{"compound": "orthorhombic CaPtO3(110) on an orthorhombic gadolinium aluminate (100) substrate", "method": "r2SCAN+rVV10 with HSE06 band edges", "remark": "4f levels left out", "hole barrier from CaPtO3 into GdAlO3 [eV]": 0.94, "electron barrier from GdAlO3 into CaPtO3 [eV]": -2.78}
{"compound": "orthorhombic yttrium orthoaluminate (001) on a cubic dysprosium oxide (110) substrate", "method": "r2SCAN+rVV10 with HSE06 band edges", "remark": "4f levels left out", "hole barrier from YAlO3 into Dy2O3 [eV]": -0.24, "electron barrier from Dy2O3 into YAlO3 [eV]": 1.62}
{"compound": "cubic magnesium oxide (100) on a rhombohedral uranyl fluoride (0001) substrate", "method": "r2SCAN+rVV10 with HSE06 band edges", "hole barrier from MgO into UO2F2 [eV]": 2.46, "electron barrier from UO2F2 into MgO [eV]": 4.84}
{"compound": "tetragonal tellurium dioxide (101) on a hexagonal aluminum nitride (10-10) substrate", "method": "r2SCAN+rVV10 with HSE06 band edges", "hole barrier from TeO2 into AlN [eV]": -0.90, "electron barrier from AlN into TeO2 [eV]": -2.42}
{"compound": "R-3m Sr3P2O8(01-12) on P21/m HfS3(001)", "method": "r2SCAN+rVV10 with HSE06 band edges", "hole barrier from Sr3P2O8 into HfS3 [eV]": -0.45, "electron barrier from HfS3 into Sr3P2O8 [eV]": 5.15}
{"compound": "cubic magnesium stannide (111) on a rhombohedral zinc hexafluorostannate (01-12) substrate", "method": "r2SCAN+rVV10 with HSE06 band edges", "hole barrier from Mg2Sn into ZnSnF6 [eV]": 5.91, "electron barrier from ZnSnF6 into Mg2Sn [eV]": -0.37}
{"compound": "cubic lithium iodide (110) on a hexagonal SrP(10-10) substrate", "method": "r2SCAN+rVV10 with HSE06 band edges", "hole barrier from LiI into SrP [eV]": -2.58, "electron barrier from SrP into LiI [eV]": 1.25}
{"compound": "trigonal magnesium antimonide (0001) on a cubic aluminum arsenide (110) substrate", "method": "r2SCAN+rVV10 with HSE06 band edges", "hole barrier from Mg3Sb2 into AlAs [eV]": 0.63, "electron barrier from AlAs into Mg3Sb2 [eV]": -0.83}
{"compound": "orthorhombic distrontium silicide (100) on an orthorhombic yttrium orthoferrite (110) substrate", "method": "r2SCAN+rVV10 with HSE06 band edges", "hole barrier from Sr2Si into YFeO3 [eV]": 2.36, "electron barrier from YFeO3 into Sr2Si [eV]": -0.482}
{"compound": "tetragonal silver gallium telluride (110) on a cubic indium arsenide (110) substrate", "method": "r2SCAN+rVV10", "remark": "not checked against measurements", "hole barrier from AgGaTe2 into InAs [eV]": 0.18, "electron barrier from InAs into AgGaTe2 [eV]": 0.77}
{"compound": "orthorhombic strontium zinc oxide (100) on a hexagonal Al4SiC4(10-10) substrate", "method": "r2SCAN+rVV10 with HSE06 band edges", "hole barrier from SrZnO2 into Al4SiC4 [eV]": -0.512, "electron barrier from Al4SiC4 into SrZnO2 [eV]": 1.41}
{"compound": "cubic magnesium stannide (111) on a tetragonal OsAl2(101) substrate", "method": "r2SCAN+rVV10 with HSE06 band edges", "hole barrier from Mg2Sn into OsAl2 [eV]": 0.06, "electron barrier from OsAl2 into Mg2Sn [eV]": -0.94}
{"compound": "P21/c Ag2SiS3(001) on I-42m Zr3GeO8(101)", "method": "r2SCAN+rVV10 with HSE06 band edges", "hole barrier from Ag2SiS3 into Zr3GeO8 [eV]": 2.02, "electron barrier from Zr3GeO8 into Ag2SiS3 [eV]": -1.19}
{"compound": "tetragonal lanthanum oxyfluoride (100) on a cubic thorium dioxide (110) substrate, lattice match 2", "method": "r2SCAN+rVV10 with HSE06 band edges", "hole barrier from LaOF into ThO2 [eV]": -0.0770, "electron barrier from ThO2 into LaOF [eV]": 0.285}
{"compound": "Fm-3m Tl2PtCl6(111) on Fm-3m HgF2(111)", "method": "r2SCAN+rVV10 with HSE06 band edges", "hole barrier from Tl2PtCl6 into HgF2 [eV]": 0.64, "electron barrier from HgF2 into Tl2PtCl6 [eV]": 0.72}
{"compound": "cubic lead fluoride (110) on a cubic gallium antimonide (110) substrate", "method": "r2SCAN+rVV10 with HSE06 band edges", "hole barrier from PbF2 into GaSb [eV]": -3.78, "electron barrier from GaSb into PbF2 [eV]": 1.03}
{"compound": "tetragonal CdZnTe2(001) [zincblende (100)] on a cubic sodium chloride (100) substrate", "method": "r2SCAN+rVV10 with HSE06 band edges", "hole barrier from CdZnTe2 into NaCl [eV]": 3.44, "electron barrier from NaCl into CdZnTe2 [eV]": -1.71}
{"compound": "I41/a CaWO4(001) on R-3m B6O(01-12)", "method": "r2SCAN+rVV10 with HSE06 band edges", "hole barrier from CaWO4 into B6O [eV]": -3.99, "electron barrier from B6O into CaWO4 [eV]": -1.21}
{"compound": "tetragonal magnesium germanium phosphide (110) on a tetragonal magnesium silicon arsenide (110) substrate", "method": "HSE", "remark": "not checked against measurements", "hole barrier from MgGeP2 into MgSiAs2 [eV]": -0.37, "electron barrier from MgSiAs2 into MgGeP2 [eV]": -0.04}
{"compound": "rhombohedral strontium nitride iodide (10-14) on a monoclinic hexaindium heptasulfide (001) substrate", "method": "r2SCAN+rVV10 with HSE06 band edges", "hole barrier from Sr2NI into In6S7 [eV]": -1.30, "electron barrier from In6S7 into Sr2NI [eV]": 0.79}
{"compound": "orthorhombic calcium metaniobate (010) on a cubic aluminum phosphide (110) substrate", "method": "r2SCAN+rVV10 with HSE06 band edges", "hole barrier from CaNb2O6 into AlP [eV]": -3.54, "electron barrier from AlP into CaNb2O6 [eV]": -0.52}
{"compound": "rhombohedral nickel bromide (0001) on a cubic beryllium selenide (111)A substrate", "method": "r2SCAN+rVV10 with HSE06 band edges", "hole barrier from NiBr2 into BeSe [eV]": -1.80, "electron barrier from BeSe into NiBr2 [eV]": -1.86}
{"compound": "cubic zinc gallate (100) on a rhombohedral lithium cobalt oxide (10-14) substrate, lattice match 2", "method": "r2SCAN+rVV10 with HSE06 band edges", "hole barrier from ZnGa2O4 into LiCoO2 [eV]": -3.16, "electron barrier from LiCoO2 into ZnGa2O4 [eV]": -3.00}
{"compound": "rhombohedral aluminum fluoride (01-12) on a tetragonal magnesium fluoride (100) substrate", "method": "r2SCAN+rVV10 with HSE06 band edges", "hole barrier from AlF3 into MgF2 [eV]": 0.00, "electron barrier from MgF2 into AlF3 [eV]": 1.11}